Crystal  Space group  Functional  Result
CsUTe2Cl  P21/m  r2SCAN+rVV10  normalized first moment of the occupied Te 5s projected density of states about the VBM -10.13 eV; number of 5p electrons per tellurium atom in filled states 4.5; normalized first moment of the occupied Te 5p projected density of states about the VBM -1.63 eV; number of 3p electrons per chlorine atom in filled states 5.4; normalized first moment of the occupied Cl 3p projected density of states about the VBM -3.60 eV
GaSr3Sb3  Cmce  r2SCAN+rVV10  normalized first moment of the occupied Sb 5p projected density of states about the VBM -1.66 eV
Gd2H2ICl3  P3m1  r2SCAN+rVV10  normalized first moment of the occupied I 5p projected density of states about the VBM -1.66 eV; number of 3p electrons per chlorine atom in filled states 5.4; normalized first moment of the occupied Cl 3p projected density of states about the VBM -3.33 eV
Sn2ZnMgAs4  I-4  r2SCAN+rVV10  normalized first moment of the occupied As 4s projected density of states about the VBM -10.63 eV; number of 4p electrons per arsenic atom in filled states 4.1; normalized first moment of the occupied As 4p projected density of states about the VBM -2.45 eV